{"compound": "MnNiP", "space_group": "P4/nmm", "method": "r²SCAN+rVV10", "density [g/cm³]": 6.64, "cohesive energy [eV/atom]": 4.61, "states at Fermi level [per eV per atom]": 0.445}
{"compound": "Tl2Sr(SeO4)2", "space_group": "R-3m", "method": "r²SCAN", "density [g/cm³]": 6.11, "energy above competing phases [meV/atom]": -2, "cohesive energy [eV/atom]": 3.94}
{"compound": "TbOBr", "space_group": "R-3m", "method": "r²SCAN+rVV10", "density [g/cm³]": 6.72, "energy above competing phases [meV/atom]": 30}
{"compound": "Ti2B2S", "space_group": "P63/mmc", "method": "r²SCAN+rVV10", "density [g/cm³]": 4.59, "energy above competing phases [meV/atom]": 26, "cohesive energy [eV/atom]": 6.44, "states at Fermi level [per eV per atom]": 0.19}
{"compound": "Pm2Pt4P3", "space_group": "I-4m2", "method": "r²SCAN", "density [g/cm³]": 11.81, "energy above competing phases [meV/atom]": -6, "states at Fermi level [per eV per atom]": 0.23}
{"compound": "TlTaBr5Cl3", "space_group": "P1", "method": "r²SCAN+rVV10", "density [g/cm³]": 5.00, "energy above competing phases [meV/atom]": 37, "cohesive energy [eV/atom]": 3.24}
{"compound": "RuPtBe2", "space_group": "Fm-3m", "method": "r²SCAN", "density [g/cm³]": 11.96, "cohesive energy [eV/atom]": 5.42, "states at Fermi level [per eV per atom]": 0.65}
{"compound": "SrIrPH", "space_group": "P-6m2", "method": "r²SCAN+rVV10", "density [g/cm³]": 8.33, "cohesive energy [eV/atom]": 4.52, "states at Fermi level [per eV per atom]": 0.591}
{"compound": "CaPd2P2", "space_group": "I4/mmm", "method": "r²SCAN", "density [g/cm³]": 6.28, "energy above competing phases [meV/atom]": -3, "cohesive energy [eV/atom]": 4.34, "states at Fermi level [per eV per atom]": 0.35}
{"compound": "NaCaNiH6", "space_group": "F-43m", "method": "r²SCAN", "density [g/cm³]": 2.54, "cohesive energy [eV/atom]": 2.80, "states at Fermi level [per eV per atom]": 0.16}
{"compound": "Lu5Pt2In4", "space_group": "Pbam", "method": "r²SCAN", "density [g/cm³]": 11.36, "energy above competing phases [meV/atom]": -68, "cohesive energy [eV/atom]": 4.78, "states at Fermi level [per eV per atom]": 0.45}
{"compound": "Pb5PtS4", "space_group": "R-3m", "system": "no spin", "method": "r²SCAN", "density [g/cm³]": 8.75, "cohesive energy [eV/atom]": 3.67, "states at Fermi level [per eV per atom]": 0.111}
{"compound": "CoNiPt5", "space_group": "Amm2", "method": "r²SCAN", "density [g/cm³]": 18.20, "cohesive energy [eV/atom]": 5.50, "states at Fermi level [per eV per atom]": 0.91}
{"compound": "Li5Cd2Pb2", "space_group": "P-3m1", "method": "r²SCAN", "density [g/cm³]": 6.33, "cohesive energy [eV/atom]": 2.05, "states at Fermi level [per eV per atom]": 0.19}
{"compound": "LiFe2(PO4)2", "space_group": "Cm", "method": "r²SCAN+U", "density [g/cm³]": 3.78}
{"compound": "AgHg2GaO4", "space_group": "P2/m", "method": "r²SCAN", "density [g/cm³]": 8.90, "energy above competing phases [meV/atom]": 186, "cohesive energy [eV/atom]": 2.98}
{"compound": "Fe6GeSi", "space_group": "P4/mmm", "method": "r²SCAN", "density [g/cm³]": 7.80, "energy above competing phases [meV/atom]": 28, "cohesive energy [eV/atom]": 4.68, "states at Fermi level [per eV per atom]": 0.61}
{"compound": "CaPu2O6", "space_group": "C2/c", "method": "r²SCAN", "density [g/cm³]": 9.08, "energy above competing phases [meV/atom]": -20, "cohesive energy [eV/atom]": 6.05}
{"compound": "ThHf2N2", "space_group": "R-3m", "method": "r²SCAN", "density [g/cm³]": 12.66, "energy above competing phases [meV/atom]": 93, "cohesive energy [eV/atom]": 7.09, "states at Fermi level [per eV per atom]": 0.61}
{"compound": "WTe2", "space_group": "Pmn21", "method": "r²SCAN+rVV10", "density [g/cm³]": 9.23, "energy above competing phases [meV/atom]": -72, "cohesive energy [eV/atom]": 4.58, "states at Fermi level [per eV per atom]": 0.13, "experimental value": "density 9.49 g/cm³ (orthorhombic)"}
{"compound": "Li6BeMoO6F2", "space_group": "Fm-3m", "method": "r²SCAN", "density [g/cm³]": 3.82, "energy above competing phases [meV/atom]": 176, "cohesive energy [eV/atom]": 4.77}
{"compound": "HoAu3", "space_group": "Pmmn", "method": "r²SCAN", "density [g/cm³]": 16.05, "energy above competing phases [meV/atom]": 33, "states at Fermi level [per eV per atom]": 0.36}
{"compound": "LuSeF", "space_group": "P4/nmm", "method": "r²SCAN", "density [g/cm³]": 8.99, "energy above competing phases [meV/atom]": 77, "cohesive energy [eV/atom]": 5.62}
{"compound": "NiCr2GeO6", "space_group": "R3", "method": "r²SCAN+U", "density [g/cm³]": 5.72, "energy above competing phases [meV/atom]": 30}